According to r2SCAN, Cu5 Li2 O14 Si4 [P-1] has an elastic constant (C24) of 25.4 GPa, an elastic constant (C25) of 5.5 GPa, an elastic constant (C26) of 37.4 GPa, an elastic constant (C34) of 47.1 GPa, an elastic constant (C35) of -19.6 GPa and an elastic constant (C36) of 24.1 GPa.
At the r2SCAN level, La1 N1 Pd1 Si1 [P4/nmm] shows a colour CIELAB (L*) of 60, a colour CIELAB (a*) of -2, a colour CIELAB (b*) of 5 and a colour CIELAB (C*) of 5.
According to r2SCAN+rVV10, iridium at the selenium position (Ir_Se) (site 1 of 2) in gamma-GaSe (1 of 14 replaced) has a substitution energy of 3.60 eV.
At the r2SCAN with HSE06 band edges level, aluminum at the magnesium position (Al_Mg) in 6H-perovskite Ba3MgSb2O9 (at the allowed chemical potentials that minimize its formation energy) shows a formation energy with Fermi level in mid gap of -0.13 eV.
At the r2SCAN+rVV10 level, GaSiSe3 [P-31m] shows an exfoliation energy of 17.0 meV/Å², an exfoliation energy of 59 meV/atom, an exfoliation energy from a better stacking of 17.9 meV/Å² and a layer ionisation energy of 6.12 eV.
At the r2SCAN level, Cu2 H3 O10 S2 Tl1 [C2/m] shows a formation energy of -1.19 eV per atom.
At the PBEsol level, the (100) surface plane of B1 Fe1 Y1 [P4/nmm] (3.5 Å thin film) shows a surface energy of 2.13 J/m².
According to r2SCAN + SOC, holes in chalcopyrite-type ZnSnSb2 (remark: The undoped crystal's own electrons and holes change the coefficient by 10 μV/K or more up to 10¹⁸ per cm³ at 300 K, up to 10¹⁹ at 600 K and up to 10²⁰ at 900 K, and the second set's often at heavier doping and lower temperature too. Those values, of which some even have their sign reversed, hang on the gap, and on giving electrons and holes the same relaxation time. r2SCAN usually makes a gap too narrow) has a highest power factor over relaxation time (with a coefficient of at least 100 microvolt per K, 600 K) of 13 ×10¹⁰ W/(m K² s) and a highest power factor over relaxation time (with a coefficient of at least 100 microvolt per K, 900 K) of 28 ×10¹⁰ W/(m K² s).
At the Boltzmann equation in r2SCAN level, O4 Sb1 Ti1 [P-1] shows a share of the lattice thermal conductivity that is tunnelling between modes at 300 K by the Boltzmann equation in r2SCAN of 29.27 %, a ratio of the best direction's lattice thermal conductivity to the worst's at 300 K by the Boltzmann equation in r2SCAN of 1.44, a lattice thermal conductivity in r2SCAN at 300 K in the worst direction of 2.11 W/(m K), a mean width of the phonons, as a share of their frequency, at 300 K by the Boltzmann equation in r2SCAN of 3.64 % and a mean lattice thermal conductivity at 300 K by the Boltzmann equation in r2SCAN of 2.54 W/(m K).
According to r2SCAN, In1 Nb1 Ti1 [P6_3/mmc] has an electrons per atom (filled shells, In 5p) of 2.5 and a band centre from the Fermi level (filled shells, In 5p) of -2.46 eV.
According to r2SCAN+rVV10, Ho1 Rb1 Se2 [R-3m] has a mean Bader charge (Rb) of 0.79 e, a mean Bader charge (Ho) of 1.91 e and a mean Bader charge (Se) of -1.35 e.
According to r2SCAN, Rh6 Sb1 Zn5 [Immm] has an elastic constant (C44) of 106 GPa, an elastic constant (C55) of 60.0 GPa and an elastic constant (C66) of 106 GPa.
According to r2SCAN, CoInZrS3 [Cmcm] has a mean electron effective mass of 0.88 electron masses.
According to PBEsol, delafossite YCuO2 [R-3m] (+2.4% biaxial strain in the (0001) plane) has a lowest optical phonon at the zone centre (negative if imaginary) of 122.0 cm⁻¹ and a lattice thermal conductivity across the c axis at 300 K of 13.98 W/(m K).
According to r2SCAN+U, Cr1 O3 V1 [P1] has an electrons per atom (filled shells, Cr 3d) of 4.1, a band centre from the valence band top (filled shells, Cr 3d) of -3.12 eV, an electrons per atom (filled shells, V 3d) of 3.1, a band centre from the valence band top (filled shells, V 3d) of -2.45 eV, an electrons per atom (filled shells, O 2p) of 5.0 and a band centre from the valence band top (filled shells, O 2p) of -4.60 eV.
According to r2SCAN, O2 Se1 Sm2 [P-3m1] has a rms displacement at 298 K (Sm, c) of 0.065 Å, a rms displacement at 298 K (Sm, perpendicular to c) of 0.065 Å, a rms displacement at 298 K (O, c) of 0.075 Å, a rms displacement at 298 K (O, perpendicular to c) of 0.078 Å, a rms displacement at 298 K (Se, c) of 0.070 Å and a rms displacement at 298 K (Se, perpendicular to c) of 0.077 Å.
According to rVV10, Ag3 Ga3 S3 Se1 Te2 [P31m] (in the In3Ga3S3Te2Se lattice) has a lowest optical phonon at the zone centre (negative if imaginary) of -47.96 cm⁻¹.
At the r2SCAN+rVV10 level, Rb2Tl2Te3 [C2/m] shows an interband ε2 (3 eV) of 4.3 and an interband ε2 (5 eV) of 6.9.
At the rev-vdW-DF2 level, C1 F2 O1 [Cmcm] shows a formation energy of -1.57 eV per atom.
According to r2SCAN+U shifted to the HSE06 gap, Cr1 Mn2 O4 [P-1] has a calculated onset above band gap of 0.20 eV, an onset of direct absorption at 10 per μm of 3.26 eV, a direct absorption at 589 nm of 0.00 per μm and an efficiency of an ideal solar cell 0.5 μm thick by direct absorption of 11.9 %.
At the PBEsol+DMFT level, Er1 Mn2 Si2 [I4/mmm] shows a largest lasting moment of a d shell in the paramagnet of 1.797 μB and a largest instantaneous moment of a d shell of 2.524 μB.
At the PBEsol level, Hf5 Ta1 [P-62m] (remark: without LO-TO splitting) shows a highest zone-center phonon frequency of 157 cm⁻¹.
According to mBEEF, Ru3 Sc2 Si3 Ti1 [Amm2] has a formation energy of -0.90 eV per atom.
According to r2SCAN, Ni2 Sc2 Si1 [Immm] has a states at the Fermi level per eV per atom of its element (Sc 3d) of 1.01, a states at the Fermi level per eV per atom of its element (Ni 3d) of 0.34 and a states at the Fermi level per eV per atom of its element (Si 3p) of 0.33.